DFT results

| Compound | Space group | Theory | Result |
|---|---|---|---|
| F-43m SiGe(110) on I-42d ZnSnP2(110) | - | r2SCAN+rVV10 | work of separation 2.43 J/m²; shortest distance across 2.27 Å |
| Hf3TiC2Se2 | P3m1 | r2SCAN meta-GGA | calculated band gap 0.00 eV |
| SiSe2 | P21/c | r2SCAN+rVV10 | electron mass (normal to the bc plane) 0.48 m_e; electron mass (along b) 0.78 m_e; electron mass (along c) 0.81 m_e |
| CaFH3K2 | Immm | PBEsol+D4 | lowest optical phonon at the zone centre (negative if imaginary) 69.83 cm⁻¹; mean electronic relative permittivity 2.779; long-wavelength refractive index (mean over directions) 1.667 |